First-principles data

At the PBE+U level, Sr5V2InO10 (I4/mmm, #139) shows a unit cell volume (Z = 2) of 523.1 Å³.

According to r²SCAN, Na3Ru4Ge4 (I-43m, #217) has a unit cell volume of 425.5 Å³ and a number of formula units Z of 2.

At the r²SCAN level, MoGa3Ge (R-3m) shows a unit cell volume (hexagonal axes, 15 atoms) of 294.4 Å³.

At the DFT-LDA level, HgMnS2 (P3m1) (remark: not the ground state) shows a unit cell volume of 89.63 Å³ and a number of formula units Z of 1.

According to r²SCAN, ScSe2 (C2/m, #12) has a unit cell volume of 294.3 Å³ and a number of formula units Z of 4.

According to PET-OMat-S (machine-learned potential), Ag2GeS2Te (Imm2, #44) has a unit cell volume of 310.9 Å³ and a number of atoms in the cell of 12.

According to MACE-MPA-0 (machine-learned potential), InPbSb (P6_3mc, #186) has a unit cell volume of 196.6 Å³, a number of atoms in the cell of 6 and a volume per atom of 32.77 Å³.

At the r2SCAN+D3(BJ) level, hafnium titanate (HfTiO4) (I4_1md, #109) shows a unit cell volume of 273.6 Å³ and a number of atoms in the cell of 24.

At the r²SCAN level, TbBO3 (R-3c) shows a unit cell volume (hexagonal axes, Z = 6) of 361.2 Å³ and a volume per atom of 12.04 Å³.

At the r²SCAN level, CaNd2S2F4 (I4/mmm) shows a unit cell volume of 296.6 Å³, a number of atoms in the cell of 18 and a volume per atom of 16.48 Å³.

According to r²SCAN, MgGeO3 (R3c) has a unit cell volume (hexagonal axes) of 284.1 Å³ and a number of formula units Z of 6.

At the MACE-MPA-0 (machine-learned potential) level, CsMgN3O6 (R3) shows a unit cell volume (hexagonal axes, 33 atoms) of 505.9 Å³.

At the PET-OMAD-S (machine-learned potential) level, TiNb4Mo5 (P4/mmm) shows a unit cell volume (Z = 1) of 161.0 Å³ and a volume per atom of 16.10 Å³.

According to GGA-PBEsol, TaNbMo (I4/mmm, #139) has a unit cell volume (Z = 8) of 401.6 Å³.

According to PW91, ScGaAs2 (P3m1, #156) has a unit cell volume (8 atoms) of 211.5 Å³ and a volume per atom of 26.44 Å³.

According to r²SCAN, Y3Hg4Al2 (C2/m, #12) has a unit cell volume (18 atoms) of 413.3 Å³.